Simulation summary

ordered InAs0.5P0.5(100) slab in P-4m2, outermost layer InP, subsurface InAs, from the bulk band edges; r2SCAN+rVV10; surface electron affinity 4.7 eV
ordered In0.25Ga0.75N(11-1) slab in Cm, outermost layer InGaN2, subsurface Ga2N2, from the bulk band edges; DFT-r2SCAN; surface electron affinity 3.7 eV
Zr3PbO8(001) slab in I-42m, outermost layer 2 O, subsurface 2 Zr, from the bulk band edges; DFT-r2SCAN; surface electron affinity 5.4 eV
Pt2SnO6 in C2/m, 2D sheet, 1L nanosheet; DFT-PBEsol; surface electron affinity 5.1 eV
spinel ZnGa2O4 in Fd-3m, (100) surface, ending in half a plane of Zn over 2 O, from the bulk band edges; DFT-r2SCAN; surface electron affinity 3.6 eV
Zn5MgO6(100) slab in C2/m, film thickness 6.4 Å; DFT-HSE06; surface electron affinity 3.3 eV
CsTi2Cl7 in P21/m, (001) surface, ending in CsCl3 over Ti2Cl, from the bulk band edges; DFT-HSE06; surface electron affinity 3.6 eV
MgTe(010) slab in Pmmn, film thickness 7.0 Å; HISS+SOC; surface electron affinity 3.1 eV
rhombohedral Al4C3 in R-3m, (01-15) surface, ending in Al over Al and C, from the bulk band edges; DFT-HSE06; surface electron affinity 1.9 eV
SrZnPdF6 in P312, (0001) surface, ending in half a plane of ZnPd over 3 F, from the bulk band edges; DFT-HSE06; surface electron affinity 3.8 eV
ordered CuAlTe1.5S0.5(001) slab in C2, outermost layer Te, subsurface Al, from the bulk band edges; r2SCAN+rVV10; surface electron affinity 3.8 eV
ZnCaSrAsP(100) slab in Cmc2_1, outermost layer ZnCaSrAsP, subsurface ZnCaSrAsP, from the bulk band edges; DFT-r2SCAN; surface electron affinity 2.8 eV
AgAlTeSe in Cc, (11-1) surface, ending in Ag over Se, from the bulk band edges; r2SCAN+rVV10; surface electron affinity 3.9 eV
GdBiO4 in C2/c, (110) surface, ending in O over Bi, from the bulk band edges; DFT-r2SCAN; surface electron affinity 4.4 eV
ordered W0.75Mo0.25S2(0001) slab in P-6m2, outermost layer S, subsurface W, S, S and Mo, from the bulk band edges; r2SCAN+rVV10; surface electron affinity 4.4 eV
AuGeP(100) slab in C2, outermost layer P, subsurface Ge, from the bulk band edges; DFT-HSE06; surface electron affinity 4.6 eV
BeSiAsP(010) slab in Cc, outermost layer SiAs, subsurface BeP, from the bulk band edges; DFT-r2SCAN; surface electron affinity 4.2 eV